First-principles data

DFT-r2SCAN gives the (1 0 3) facet of Bi$_{2}$O$_{2}$Se in I4/mmm, No. 139 (O-terminated, with Bi beneath) a surface energy per unit area of 0.5 J m⁻².

r2SCAN+rVV10 gives the (1 0 -2) facet of Ba$_{2}$SiSe$_{2}$S$_{2}$ in P2$_{1}$/m, No. 11 a surface energy per unit area of 0.5 J m⁻².

DFT-r2SCAN predicts that the (01-15) surface of CaTiO3 in R-3c has a surface energy per unit area of 1.2 J m⁻².

DFT-r2SCAN gives the (0 0 1) facet of Sc$_{4}$TeS$_{2}$ in Cmcm, No. 63 a surface energy per unit area of 0.9 J m⁻².

r2SCAN+rVV10 predicts that the (1 0 1) facet of Sr$_{3}$As$_{4}$ in Fdd2, No. 43 has a surface energy per unit area of 0.7 J m⁻².

r2SCAN+rVV10 gives the (1 0 0) facet of NaSn$_{3}$Se$_{4}$ in I4/mmm, No. 139 a surface energy per unit area of 0.3 J m⁻².

DFT-r2SCAN gives the (1 1 0) facet of Sc$_{3}$Ge$_{7}$ in Cmmm, No. 65 (terminated by a half-occupied layer of Ge, with Ge and Sc beneath) a surface energy per unit area of 0.9 J m⁻².

r2SCAN+rVV10 predicts that the (2 1 1) facet of SrSiAs$_{2}$ in I-42d, No. 122 has a surface energy per unit area of 0.8 J m⁻².

DFT-r2SCAN gives the (101) surface of Ir2Al3 in P-4c2 (remark: perhaps lowered by a distortion) a surface energy per unit area of 1.7 J m⁻².

DFT-r2SCAN gives the (2 0 1) facet of TbTiO$_{3}$F in C2/m, No. 12 a surface energy per unit area of 0.8 J m⁻².

DFT-HSE06 gives the (0 0 1) facet of rocksalt InSe (14.5 Å thick film) (remark: doubtful: it includes the strain energy of another functional's geometry) a surface energy per unit area of 0.2 J m⁻².

DFT-r2SCAN predicts that the (2 1 1) facet of L12 NdPt$_{3}$ has a surface energy per unit area of 1.5 J m⁻².

DFT-r2SCAN gives the (0 1 2) facet of Ca$_{2}$AuSi$_{3}$ in Fmmm, No. 69 a surface energy per unit area of 1.0 J m⁻².

r2SCAN+rVV10 gives the (0001) facet of NO$_{2}$ in R-3, No. 148 a surface energy per unit area of 0.1 J m⁻².

r2SCAN+rVV10 gives the (0 0 1) facet of HoSeBr in Pmmn, No. 59 a surface energy per unit area of 0.1 J m⁻².

DFT-r2SCAN gives the (1 0 2) facet of AuGaTe$_{2}$ in I-42d, No. 122 a surface energy per unit area of 0.3 J m⁻².

DFT-r2SCAN predicts that the (2 0 1) facet of CoGa$_{2}$Al$_{2}$ in P4mm, No. 99 (non-spin-polarized) has a surface energy per unit area of 0.9 J m⁻².

DFT-r2SCAN gives the (10-17) facet of Li$_{2}$BaGa$_{2}$Ge$_{2}$ in R-3m, No. 166 a surface energy per unit area of 0.6 J m⁻².

DFT-PBEsol gives the (11-22) facet of Ba$_{4}$Nb$_{2}$O$_{9}$ in P-62m, No. 189 (remark: may be polar) a surface energy per unit area of 0.7 J m⁻².

DFT-r2SCAN gives the (0001) facet of Na$_{2}$LiTaNb$_{2}$O$_{6}$ in P-6m2, No. 187 a surface energy per unit area of 0.9 J m⁻².

DFT-PBEsol gives the (110) surface of zinc-blende AlAs in F-43m (10.0 Å film) a surface energy per unit area of 0.8 J m⁻².

r2SCAN+rVV10 gives the (11-1) surface of CsSnSe3 in P-1 (ending in Se over Se and SnSe) a surface energy per unit area of 0.3 J m⁻².

r2SCAN+U gives the (001) surface of TlYNi2O7 in Imma (no spin) (remark: may be polar) a surface energy per unit area of 1.7 J m⁻².

SevenNet-0 (machine-learned potential) predicts that the (11-20) facet of MgNi$_{4}$P$_{2}$ in R-3m, No. 166 (9.4 Å thick film) has a surface energy per unit area of 1.3 J m⁻².

DFT-r2SCAN gives the (1 1 0) facet of CoIrP in F-43m, No. 216 (CoIrP-terminated, with CoIrP beneath) a surface energy per unit area of 2.1 J m⁻².

PET-OMat-S+D3(BJ) (machine-learned potential) gives the (0 1 0) facet of Rb$_{2}$CuTaSe$_{4}$ in Fddd, No. 70 (6.9 Å thick film) a surface energy per unit area of 0.3 J m⁻².

r2SCAN+rVV10 gives the (1 0 0) facet of MgAl$_{2}$SiAs$_{4}$ in I-4, No. 82 a surface energy per unit area of 1.0 J m⁻².

r2SCAN+rVV10 gives the (1 1 1) facet of L21 Co$_{2}$FeSi a surface energy per unit area of 3.2 J m⁻².

r2SCAN+SOC gives the (11-20) facet of Sc$_{2}$SbSe in P-6m2, No. 187 (5.9 Å thick film) (remark: doubtful: it includes the strain energy of another functional's geometry) a surface energy per unit area of 1.1 J m⁻².

r2SCAN+rVV10 gives the (1 1 0) facet of BaSr$_{3}$S$_{4}$ in P4/mmm, No. 123 (BaSr$_{3}$S$_{4}$-terminated, with BaSr$_{3}$S$_{4}$ beneath) a surface energy per unit area of 0.5 J m⁻².

DFT-r2SCAN gives the (3 3 1) facet of TiPtZn$_{2}$ in F-43m, No. 216 a surface energy per unit area of 1.7 J m⁻².

r2SCAN+rVV10 gives the (0 0 1) facet of Sn$_{6}$As$_{7}$P in C2, No. 5 a surface energy per unit area of 0.6 J m⁻².